At the DFT (PBEsol) level, 2H-SiGe shows a volume of the unit cell of 84.74 Å³, a number of formula units Z of 2 and a volume per atom of 21.19 Å³.
At the rMS-RPBEl level, Rh8CuAu in P4/m, #83 shows a volume of the unit cell (Z = 1) of 138.4 Å³ and a volume per atom of 13.84 Å³.